First-principles data

AlBi3O6 (Cmc2_1, #36), (110)-oriented surface, top layer O, then Bi, O and Al by r²SCAN → outward displacement of the outermost O atoms relative to the slab centre -0.40 Å
YRbS2 (R-3m, #166), native Rb interstitial (Rb_i), optimal growth conditions for forming the defect by r2SCAN+rVV10 with HSE06 band edges → E_form at the VBM (q = +1) -0.07 eV, E_form at the VBM (q = 0) 3.12 eV
ordered In0.5Ga0.5Se0.5Te0.5 (P3m1, #156), two-dimensional (2D) nanosheet, 1 ML by PET-MAD-S 1.6+D3(BJ) (machine-learned potential) → cleavage energy Ecl 0.31 J/m2
ordered SnS0.25Se0.25Te0.5 (R3m, #160) by HSE03 → computed smallest direct gap 0.293 eV